r2SCAN+rVV10 with HSE06 band edges gives 1L-MoSe2 on a Co(0001) electrode (remark: this method failed a lab check: a barrier's change between two contacts, against spectra) an electron injection barrier of 0.684 eV and a hole injection barrier of 1.121 eV. r2SCAN+rVV10 with HSE06 band edges gives RuAl(110) (Pm-3m)/CdS(110) (F-43m) (remark: this method failed a lab check: a barrier's change between two metals on one substrate) an electron injection barrier of -0.0411 eV and a hole injection barrier of 2.15 eV. r2SCAN+rVV10 with HSE06 band edges gives Pd(111)/corundum-structured Al2O3(01−12) an electron injection barrier of 4.61 eV. r2SCAN with HSE06 band edges predicts that PdSi on AlGaAs2(001) (remark: this method failed a lab check: a barrier's change between two contacts on one III–V crystal; this method failed a lab check: a barrier's change between two nitrides or other such compounds on Si or Ge) has an electron injection barrier of 1.03 eV and a hole injection barrier of 0.71 eV. r2SCAN+rVV10 with HSE06 band edges gives ZrSiSe(001) (P4/nmm)/CdS(100) (F-43m) (remark: this method failed a lab check: a barrier's change between two metals on one substrate) an electron injection barrier of 1.32 eV and a hole injection barrier of 0.79 eV. r2SCAN with HSE06 band edges predicts that the BeTe(110)/Ga interface (remark: this method failed a lab check: a barrier's change between two contacts on one III–V crystal; this method failed a lab check: a barrier's change between two nitrides or other such compounds on Si or Ge) has an electron injection barrier of 1.39 eV and a hole injection barrier of 1.02 eV. r2SCAN+rVV10 with HSE06 band edges gives VN(100) (Fm-3m)/Al5C3N(0001) (P6_3/mmc) (remark: this method failed a lab check: a barrier's change between two metals on one substrate) an electron injection barrier of 0.869 eV and a hole injection barrier of 1.43 eV. r2SCAN+rVV10 with HSE06 band edges predicts that Pt(001)/BeO(11−20) has an electron injection barrier of 5.84 eV.